- tetragonal CsAuCl3 perovskite in I4/mmm: r²SCAN + spin-orbit coupling (remark: The undoped crystal's own electrons and holes change the coefficient by 10 μV/K or more up to 10¹⁸ per cm³ at 600 K and up to 10¹⁹ at 900 K, and the second set's often at heavier doping and lower temperature too. Those values, of which some even have their sign reversed, hang on the gap, and on giving electrons and holes the same relaxation time. r2SCAN usually makes a gap too narrow. HSE06 gives these bands a gap of 0.94 eV) intrinsic thermopower at room temperature -77 uV/K, intrinsic thermopower at 600 K -52 uV/K, intrinsic thermopower at 900 K -39 uV/K
- C40 vanadium disilicide in P6_422: OFR2 unit-cell parameter a 4.526 angstrom, cell length c 6.325 angstrom; vs measured: a = 4.562 Å (hexagonal)
- trigonal Mo2 Se6 Ti1 in P3m1, (0001) in-plane biaxial strain of -1.5%: GFN1-xTB (tight binding) (remark: doubtful: it relaxed to a cell whose proportions differ from the given one's by over 8%) mean density of states in a window of roughly ±0.2 eV centred on EF 0.468 states/eV per atom, total energy per atom referenced to zero strain 3.763 meV atom⁻¹, average of the two in-plane principal stresses (tension taken as positive) -2.240 GPa
- CsAlBr4 in Pnma, holes: HSE06 + spin-orbit coupling peak thermoelectric power factor per relaxation time at room temperature 6.2 ×10¹⁰ W/(m K² s), peak thermoelectric power factor per relaxation time at 600 K 8.4 ×10¹⁰ W/(m K² s), peak thermoelectric power factor per relaxation time at 900 K 9.2 ×10¹⁰ W/(m K² s)
- diamond cubic Si in Fd-3m, Au on Si's site next to Se on Si's site: HSE06 (remark: another spin is within 0.1 eV) net spin moment at charge +1 2 μB
- orthorhombic B2 Ga1 Sc2 in Cmmm: r²SCAN atomic volume 13.3 Å³ per atom
- orthorhombic Ag1 Al1 Mg1 in Pnma: r²SCAN elastic shear modulus 25.6 GPa, tensile modulus 68.5 GPa, Poisson coefficient 0.34, crystal density 4.83 g/cc, bulk modulus (K) 64.6 GPa, elastic anisotropy (universal index) 4.0
- BaSr2Zn in P4mm: r²SCAN average Bader volume of Ba 39.3 Å3, average Bader volume of Sr 45.7 Å3, average Bader volume of Zn 46.7 Å3
- AgH2N in P-421m: rVV10 (remark: without LO-TO splitting) highest-frequency Γ mode without LO–TO splitting 3273 cm⁻¹
- tetragonal Be1 Mg1 S2 in I-42d, V_Be center: HSE06 E(0/-2) - E_VBM 1.74 eV, E_CBM - E(0/-2) 2.44 eV
- cubic Fe2 V1 Zn1 in Fm-3m: r²SCAN unscreened free-carrier plasma energy ħω_p 4.02 eV, energy of the lowest-lying plasmon 15.75 eV, αs (opaque sample) 43 %, fraction of daylight transmitted by a 10-nm-thick film 17 %, average interband dielectric loss factor ε″ over the 800–2500 nm band 33
- orthorhombic Al1 As2 B2 Sb1 in Imm2, cell parameters taken from GaB2As2Sb: PBEsol mean density of states in a window of roughly ±0.2 eV centred on EF 0.173 states/eV per atom
- Hf(0001)–Hf-terminated SrHfO3(101) interface: r²SCAN+rVV10 with HSE06 band edges n-type SBH 1.76 eV
- monoclinic Ag1 Rb1 S2 Se1 Zr1 in P2_1/m: r²SCAN+rVV10 main component Vzz of the EFG tensor at Rb 2.86 ×10²¹ V/m², asymmetry parameter of the electric field gradient at Rb 0.86, magnitude of the Rb quadrupole coupling constant 9.24 MHz, highest NQR transition frequency for Rb 5.16 MHz, main component Vzz of the EFG tensor at Ag -0.99 ×10²¹ V/m², asymmetry parameter of the electric field gradient at Ag 0.48
- Ti5In2Bi in I4/mmm, (100) surface, 8.4 Å film: r²SCAN average nearest-neighbor distance ⟨dNN⟩ 2.869 angstrom, z_max − z_min of the slab's atomic positions 6.812 angstrom, minimum nearest-neighbour distance 2.782 angstrom
- Ti3Ir2NiIn2Si in Amm2: SevenNet-l3i5 (machine-learned potential) polycrystalline shear modulus in the Voigt-Reuss-Hill approximation 40.48 GPa, Hill-averaged Young's modulus 109.7 GPa, Poisson's ratio (Hill) 0.355, polycrystalline longitudinal elastic wave velocity vl 4.297 km/s, isotropic aggregate VS 2.035 km/s, Debye temperature (elastic) 270.9 K
- monoclinic Cs1 Ge1 O1 Rb1 S1 Se1 in C2/m: r²SCAN+rVV10 me* 0.43 m0
- orthorhombic Cu1 Pb1 S1 Se2 Y1 in Cmcm: r²SCAN hole effective mass along a 1.2 m0, hole mass along the b-axis 1.7 m0, hole eff. mass (c direction) 4.3 m0
- orthorhombic dititanium oxide in Cmcm: r²SCAN computed band gap 0.00 eV
- monoclinic Ag2 S6 U1 Y2 in C2/m: r²SCAN U magnetic moment 1.91 μB
- tetragonal Ca2 Mo1 O5 in I4mm: vdW-DF-C09 atomic volume 14.4 Å³ per atom
- rhombohedral K4 La1 Np3 S8 in R-3m: r²SCAN+rVV10 energy separation between the spin-up and spin-down valence band maxima 2.17 eV, width of the fully spin-polarized energy window above the CBM 0.41 eV
- tetragonal Rh2 Sc1 Zn1 in P4/mmm: r²SCAN ρλ along the worst axis 14.8 ×10⁻¹⁶ Ω m²
- Hf5Si3/Si(110), with In segregated at the interface: r²SCAN with HSE06 band edges (remark: this method failed its lab check) n-type SBH 0.64 eV, p-type SBH 0.48 eV